Simulation summary

## La8ZnAl2 (Immm)
r2SCAN results
unscreened plasma energy of free electrons: 2.34 eV
least unscreened plasma energy over polarisations: 2.23 eV
lowest plasmon: 11.07 eV
plasmonic quality −ε1/ε2 at 633 nm: 0.54
sunlight absorbed by an opaque piece: 32 %
daylight through a 10 nm film: 20 %

## hexagonal ZnPdTm (P$\bar{6}$2m)
r2SCAN results
unscreened plasma energy of free electrons: 3.99 eV
least unscreened plasma energy over polarisations: 3.42 eV
lowest plasmon: 13.02 eV
plasmonic quality −ε1/ε2 at 633 nm: 0.71
sunlight absorbed by an opaque piece: 34 %
daylight through a 10 nm film: 39 %

## tetragonal Ni$_{12}$Ti$_{3}$Zr (P4/mmm)
r2SCAN results
unscreened plasma energy of free electrons: 2.29 eV
least unscreened plasma energy over polarisations: 1.89 eV
lowest plasmon: 15.08 eV
sunlight absorbed by an opaque piece: 37 %
daylight through a 10 nm film: 9 %
width of hyperbolic range: 0.00 eV

## tetragonal Zn$_{11}$Y (I4$_{1}$/amd)
r2SCAN results
unscreened plasma energy of free electrons: 4.06 eV
least unscreened plasma energy over polarisations: 3.79 eV
lowest plasmon: 12.58 eV
sunlight absorbed by an opaque piece: 33 %
daylight through a 10 nm film: 8 %
width of hyperbolic range: 0.00 eV

## tetragonal SnRh$_{4}$TiMg$_{2}$ (P4/mmm)
r2SCAN results
unscreened plasma energy of free electrons: 3.71 eV
least unscreened plasma energy over polarisations: 3.33 eV
lowest plasmon: 15.88 eV
sunlight absorbed by an opaque piece: 47 %
daylight through a 10 nm film: 19 %
width of hyperbolic range: 0.00 eV

## tetragonal Al$_{3}$NbZr$_{4}$ (P4/mmm)
r2SCAN results
unscreened plasma energy of free electrons: 2.41 eV
least unscreened plasma energy over polarisations: 1.67 eV
lowest plasmon: 16.48 eV
sunlight absorbed by an opaque piece: 40 %
daylight through a 10 nm film: 15 %
width of hyperbolic range: 0.00 eV

## YMg7 (P-6m2)
r2SCAN results
unscreened plasma energy of free electrons: 4.55 eV
least unscreened plasma energy over polarisations: 4.29 eV
lowest plasmon: 11.01 eV
plasmonic quality −ε1/ε2 at 633 nm: 1.6
sunlight absorbed by an opaque piece: 22 %
daylight through a 10 nm film: 30 %

## orthorhombic Co$_{3}$Fe$_{2}$Si (Cmmm)
r2SCAN results
unscreened plasma energy of free electrons: 5.27 eV
lowest plasmon: 18.13 eV
sunlight absorbed by an opaque piece: 43 %
daylight through a 10 nm film: 22 %
width of hyperbolic range: 0.00 eV
mean interband ε2 from 800 to 2500 nm: 24

## orthorhombic IrNiZr$_{2}$ (Pmn2$_{1}$)
r2SCAN results
unscreened plasma energy of free electrons: 3.33 eV
least unscreened plasma energy over polarisations: 3.18 eV
lowest plasmon: 15.87 eV
sunlight absorbed by an opaque piece: 42 %
daylight through a 10 nm film: 20 %
width of hyperbolic range: 0.00 eV

## monoclinic Al$_{3}$Pd$_{2}$Y$_{2}$ (C2/m)
r2SCAN results
unscreened plasma energy of free electrons: 3.85 eV
least unscreened plasma energy over polarisations: 2.90 eV
lowest plasmon: 13.86 eV
plasmonic quality −ε1/ε2 at 633 nm: 0.36
sunlight absorbed by an opaque piece: 39 %
daylight through a 10 nm film: 32 %

## rhombohedral Mg$_{7}$Ca$_{2}$ (R$\bar{3}$m)
r2SCAN results
unscreened plasma energy of free electrons: 4.24 eV
least unscreened plasma energy over polarisations: 4.02 eV
lowest plasmon: 10.09 eV
plasmonic quality −ε1/ε2 at 633 nm: 1.5
sunlight absorbed by an opaque piece: 21 %
daylight through a 10 nm film: 33 %

## monoclinic Ga$_{2}$PdBa$_{2}$ (C2/m)
r2SCAN results
unscreened plasma energy of free electrons: 2.95 eV
least unscreened plasma energy over polarisations: 1.84 eV
lowest plasmon: 9.75 eV
plasmonic quality −ε1/ε2 at 633 nm: 0.42
sunlight absorbed by an opaque piece: 43 %
daylight through a 10 nm film: 38 %

## orthorhombic In$_{2}$ZnPt$_{2}$ (Immm)
r2SCAN results
unscreened plasma energy of free electrons: 6.91 eV
least unscreened plasma energy over polarisations: 5.19 eV
lowest plasmon: 13.62 eV
plasmonic quality −ε1/ε2 at 633 nm: 0.71
sunlight absorbed by an opaque piece: 34 %

## tetragonal AlCuBaGe$_{2}$ (I$\bar{4}$m2)
r2SCAN results
unscreened plasma energy of free electrons: 2.82 eV
least unscreened plasma energy over polarisations: 2.47 eV
lowest plasmon: 13.07 eV
sunlight absorbed by an opaque piece: 47 %
daylight through a 10 nm film: 24 %
width of hyperbolic range: 0.00 eV

## Ti3NbPd2 (P4/mmm)
r2SCAN results
unscreened plasma energy of free electrons: 4.40 eV
least unscreened plasma energy over polarisations: 3.56 eV
lowest plasmon: 11.37 eV
plasmonic quality −ε1/ε2 at 633 nm: 0.45
sunlight absorbed by an opaque piece: 37 %
daylight through a 10 nm film: 28 %

## tetragonal Sn$_{4}$Ag$_{3}$CuLa$_{2}$ (P$\bar{4}$m2)
r2SCAN results
unscreened plasma energy of free electrons: 4.34 eV
least unscreened plasma energy over polarisations: 3.19 eV
lowest plasmon: 12.31 eV
plasmonic quality −ε1/ε2 at 633 nm: 0.02
sunlight absorbed by an opaque piece: 42 %
daylight through a 10 nm film: 25 %

## orthorhombic SnAu$_{3}$Sr$_{2}$ (Imm2)
r2SCAN results
unscreened plasma energy of free electrons: 4.03 eV
least unscreened plasma energy over polarisations: 3.61 eV
lowest plasmon: 9.95 eV
plasmonic quality −ε1/ε2 at 633 nm: 0.45
sunlight absorbed by an opaque piece: 40 %
daylight through a 10 nm film: 42 %

## WRu2Be (Fm-3m)
r2SCAN results
unscreened plasma energy of free electrons: 2.58 eV
lowest plasmon: 16.71 eV
sunlight absorbed by an opaque piece: 44 %
daylight through a 10 nm film: 10 %
mean interband ε2 from 800 to 2500 nm: 14

## orthorhombic Pd$_{4}$Sr$_{2}$Sb$_{3}$ (Cmce)
r2SCAN results
unscreened plasma energy of free electrons: 3.12 eV
least unscreened plasma energy over polarisations: 3.03 eV
lowest plasmon: 12.77 eV
plasmonic quality −ε1/ε2 at 633 nm: 0.24
sunlight absorbed by an opaque piece: 45 %
daylight through a 10 nm film: 43 %

## Sr2CuAu4Ge3 (P-4m2)
r2SCAN results
unscreened plasma energy of free electrons: 4.51 eV
least unscreened plasma energy over polarisations: 3.63 eV
lowest plasmon: 12.50 eV
sunlight absorbed by an opaque piece: 41 %
daylight through a 10 nm film: 24 %
width of hyperbolic range: 0.00 eV

## tetragonal Sn$_{2}$Sc$_{2}$Ca$_{2}$O (I4/mmm)
r2SCAN results
unscreened plasma energy of free electrons: 1.53 eV
least unscreened plasma energy over polarisations: 1.22 eV
lowest plasmon: 13.08 eV
sunlight absorbed by an opaque piece: 58 %
daylight through a 10 nm film: 34 %
width of hyperbolic range: 0.00 eV

## BaSrInSn (Amm2)
r2SCAN results
unscreened plasma energy of free electrons: 1.86 eV
least unscreened plasma energy over polarisations: 0.60 eV
lowest plasmon: 10.19 eV
interband onset: 0.33 eV
sunlight absorbed by an opaque piece: 57 %
daylight through a 10 nm film: 29 %

## rhombohedral Al$_{2}$Zn$_{3}$Ag$_{6}$ (R$\bar{3}$m)
r2SCAN results
unscreened plasma energy of free electrons: 7.05 eV
least unscreened plasma energy over polarisations: 6.88 eV
lowest plasmon: 9.52 eV
plasmonic quality −ε1/ε2 at 633 nm: 1.2
sunlight absorbed by an opaque piece: 19 %
daylight through a 10 nm film: 24 %

## Mg4PdGa (C2/c)
r2SCAN results
unscreened plasma energy of free electrons: 5.01 eV
least unscreened plasma energy over polarisations: 4.34 eV
lowest plasmon: 11.00 eV
plasmonic quality −ε1/ε2 at 633 nm: 0.97
sunlight absorbed by an opaque piece: 24 %
daylight through a 10 nm film: 23 %

## tetragonal In$_{2}$Pd$_{9}$Hf (P4/mmm)
r2SCAN results
unscreened plasma energy of free electrons: 3.81 eV
least unscreened plasma energy over polarisations: 2.83 eV
sunlight absorbed by an opaque piece: 41 %
daylight through a 10 nm film: 13 %
width of hyperbolic range: 0.00 eV
mean interband ε2 from 800 to 2500 nm: 34

## monoclinic PtY$_{4}$TeS$_{2}$ (P2/m)
r2SCAN results
unscreened plasma energy of free electrons: 3.00 eV
least unscreened plasma energy over polarisations: 2.50 eV
lowest plasmon: 15.64 eV
sunlight absorbed by an opaque piece: 57 %
daylight through a 10 nm film: 57 %
width of hyperbolic range: 0.00 eV

## Hf2GaC (R3m)
r2SCAN results
unscreened plasma energy of free electrons: 4.15 eV
least unscreened plasma energy over polarisations: 1.67 eV
lowest plasmon: 17.87 eV
sunlight absorbed by an opaque piece: 47 %
daylight through a 10 nm film: 34 %
width of hyperbolic range: 0.14 eV

## LaIrB (Cmce)
r2SCAN results
unscreened plasma energy of free electrons: 2.61 eV
least unscreened plasma energy over polarisations: 2.41 eV
lowest plasmon: 11.81 eV
sunlight absorbed by an opaque piece: 51 %
daylight through a 10 nm film: 31 %
width of hyperbolic range: 0.00 eV

## hexagonal Al$_{2}$Y (P6$_{3}$/mmc)
r2SCAN results
unscreened plasma energy of free electrons: 3.92 eV
least unscreened plasma energy over polarisations: 3.74 eV
lowest plasmon: 14.41 eV
sunlight absorbed by an opaque piece: 41 %
daylight through a 10 nm film: 18 %
width of hyperbolic range: 0.00 eV

## tetragonal Ir$_{4}$CaGe$_{6}$ (I$\bar{4}$2m)
r2SCAN results
unscreened plasma energy of free electrons: 3.05 eV
least unscreened plasma energy over polarisations: 1.30 eV
lowest plasmon: 19.18 eV
sunlight absorbed by an opaque piece: 57 %
daylight through a 10 nm film: 27 %
width of hyperbolic range: 0.05 eV

## tetragonal AuLa$_{5}$ (P4/mmm)
r2SCAN results
unscreened plasma energy of free electrons: 2.82 eV
least unscreened plasma energy over polarisations: 1.81 eV
lowest plasmon: 9.34 eV
plasmonic quality −ε1/ε2 at 633 nm: 0.39
sunlight absorbed by an opaque piece: 35 %
daylight through a 10 nm film: 21 %

## NaSrB12 (Fm-3m)
r2SCAN results
unscreened plasma energy of free electrons: 3.87 eV
lowest plasmon: 1.67 eV
width of clear window above plasmon: 1.22 eV
sunlight absorbed by an opaque piece: 59 %
daylight through a 10 nm film: 94 %
mean interband ε2 from 800 to 2500 nm: 5.2